DFT results

Calculations on the (10-2) surface of NiIrGe2 in P21/m (no spin) with r2SCAN+rVV10 yield a γ<sub>surf</sub> of 1.92 J m⁻².
Calculations on the orthorhombic Cu<sub>2</sub>PtI<sub>3</sub> (010) surface in Imm2 with DFT-r2SCAN yield a γ<sub>surf</sub> of 0.08 J m⁻².
With DFT-r2SCAN, we obtain for the monoclinic Pd<sub>5</sub>Au<sub>2</sub>O<sub>8</sub> (001) surface in C2/m (remark: may be polar) a γ<sub>surf</sub> of 1.22 J m⁻².
With r2SCAN+U, we obtain for the monoclinic Cu<sub>2</sub>NiCl<sub>6</sub> (10-1) surface in C2/m a γ<sub>surf</sub> of 0.13 J m⁻².
Calculations on the (100) surface of Nb6AlSb in Pm-3 with DFT-r2SCAN yield a γ<sub>surf</sub> of 2.08 J m⁻².
With DFT-PBEsol, we obtain for the monoclinic Ti<sub>6</sub>C<sub>3</sub>N<sub>2</sub> (110) surface in C2/m (4.3 Å slab) a γ<sub>surf</sub> of 3.04 J m⁻².
Calculations on the orthorhombic magnesium orthosilicate (110) surface in Pnma with DFT-r2SCAN yield a γ<sub>surf</sub> of 1.04 J m⁻².
With DFT-r2SCAN, we obtain for the tetragonal BaSm<sub>2</sub>PtO<sub>5</sub> (101) surface in P4/mbm (Sm termination above 2 O) a γ<sub>surf</sub> of 1.34 J m⁻².
With r2SCAN+rVV10, we obtain for the hexagonal LiCuTe (21-30) surface in P6<sub>3</sub>mc a γ<sub>surf</sub> of 0.63 J m⁻².
Calculations on the trigonal BiInTeO<sub>6</sub> (0001) surface in P-31c with DFT-r2SCAN yield a γ<sub>surf</sub> of 0.66 J m⁻².
Calculations on the monoclinic MnNi<sub>3</sub>Ga (110) surface in C2/c with DFT-r2SCAN yield a γ<sub>surf</sub> of 2.00 J m⁻².
With DFT-r2SCAN, we obtain for the orthorhombic MnFeB (131) surface in Fmmm a γ<sub>surf</sub> of 2.45 J m⁻².
With r2SCAN+D4, we obtain for the rhombohedral Sb<sub>4</sub>S<sub>3</sub> (11-26) surface in R-3m (remark: perhaps lowered by a distortion) a γ<sub>surf</sub> of 0.41 J m⁻².
With DFT-r2SCAN, we obtain for the rhombohedral scandium polonide (01-12) surface in R-3m a γ<sub>surf</sub> of 0.48 J m⁻².
With DFT-PBEsol, we obtain for the orthorhombic molybdenum trioxide (001) surface in Pbcn a γ<sub>surf</sub> of 0.29 J m⁻².
With r2SCAN+rVV10, we obtain for the trigonal La<sub>2</sub>RuIr<sub>5</sub> (10-11) surface in P-3m1 a γ<sub>surf</sub> of 2.18 J m⁻².
Calculations on the monoclinic Ba<sub>8</sub>In<sub>8</sub>O<sub>19</sub> (110) surface in Cm with DFT-r2SCAN yield a γ<sub>surf</sub> of 0.95 J m⁻².
With PET-MAD-S 1.6 (machine-learned potential), we obtain for the tetragonal IrPt<sub>8</sub> (001) surface in I4/mmm (3.9 Å slab) a γ<sub>surf</sub> of 2.12 J m⁻².
With r2SCAN+rVV10, we obtain for the orthorhombic La<sub>3</sub>GaSe<sub>6</sub> (110) surface in Cmc2<sub>1</sub> a γ<sub>surf</sub> of 0.61 J m⁻².
Calculations on the monoclinic Sr<sub>3</sub>BrCl<sub>5</sub> (010) surface in C2/m with r2SCAN+rVV10 yield a γ<sub>surf</sub> of 0.32 J m⁻².
With DFT-HSE06, we obtain for the orthorhombic La<sub>3</sub>Pd<sub>2</sub>Au<sub>3</sub> (110) surface in Cmcm (7.7 Å slab) (remark: doubtful: it includes the strain energy of another functional's geometry) a γ<sub>surf</sub> of 1.07 J m⁻².
With DFT-r2SCAN, we obtain for the monoclinic AgBi<sub>3</sub>O<sub>6</sub> (10-2) surface in P2<sub>1</sub>/c (remark: perhaps lowered by a distortion) a γ<sub>surf</sub> of 0.56 J m⁻².
Calculations on the tetragonal Sc<sub>4</sub>In<sub>2</sub>O (103) surface in I4/mmm (half a layer of ScO termination above In) with DFT-r2SCAN yield a γ<sub>surf</sub> of 1.40 J m⁻².
Calculations on the (010) surface of Hf3B3C in Cmcm with DFT-r2SCAN yield a γ<sub>surf</sub> of 2.30 J m⁻².
Calculations on the (001) surface of YPd5P in P4/mmm with DFT-r2SCAN yield a γ<sub>surf</sub> of 1.27 J m⁻².
With DFT-r2SCAN, we obtain for the tetragonal Fe<sub>3</sub>Ge (111) surface in I4/mmm a γ<sub>surf</sub> of 1.81 J m⁻².
With DFT-r2SCAN, we obtain for the orthorhombic LiNdTi<sub>2</sub>O<sub>6</sub> (111) surface in Pmc2<sub>1</sub> a γ<sub>surf</sub> of 1.22 J m⁻².
Calculations on the monoclinic Be<sub>3</sub>GePN<sub>5</sub> (10-3) surface in C2 with DFT-r2SCAN yield a γ<sub>surf</sub> of 2.59 J m⁻².
Calculations on the (100) surface of RuCo2Ni2 in C2/m (7.2 Å film) with DFT-HSE06 (remark: doubtful: it includes the strain energy of another functional's geometry) yield a γ<sub>surf</sub> of 2.10 J m⁻².
With DFT-r2SCAN, we obtain for the orthorhombic RhCuGa<sub>2</sub> (001) surface in Cmme (half a layer of Cu termination above Ga) a γ<sub>surf</sub> of 1.54 J m⁻².
With DFT-HSE06, we obtain for the (10-10) surface of Y2CuAl3 in P63/mmc (4.8 Å film) (remark: doubtful: it includes the strain energy of another functional's geometry) a γ<sub>surf</sub> of 1.24 J m⁻².
Calculations on the orthorhombic ZrGeTe<sub>4</sub> (010) surface in Cmc2<sub>1</sub> with r2SCAN+rVV10 yield a γ<sub>surf</sub> of 0.19 J m⁻².